compound  space group  case  theory  frequency ω at which the normalized cumulative κL reaches 50% [cm-1]  frequency ω at which the normalized cumulative κL reaches 90% [cm-1]
half-Heusler SnCoV  F-43m  T/K = 600  DFT (r2SCAN)  85  227
cubic perovskite barium tin oxide  -  T/K = 600  DFT (r2SCAN)  90  293
orthorhombic HfMgN₂  Pnma  T/K = 300  DFT (r2SCAN)  61  135
orthorhombic Ba₅Sb₄  Cmce  T/K = 300  r2SCAN+rVV10  26  79
trigonal Pt₂SrO₆  P-31m  T/K = 300  DFT (r2SCAN)  62  181
YGaIrO6  P-31c  at 300 K  DFT (r2SCAN)  65  130
orthorhombic PtSiS  Pca2₁  T/K = 300  DFT (r2SCAN)  78  111
triclinic Ga₂MnTe₃S  P1  T/K = 300  r2SCAN+rVV10  32  62
monoclinic HfTeO₅  C2/c  T/K = 600  DFT (r2SCAN)  85  230
rhombohedral Re₂Ba₆ON₆  R-3  T/K = 300  DFT (r2SCAN)  35  82
orthorhombic Nd₂SiO₄Se  Pbcm  T/K = 300  DFT (r2SCAN)  53  250
tetragonal La₂CaTe₄  I-42d  T/K = 600  r2SCAN+rVV10  38  108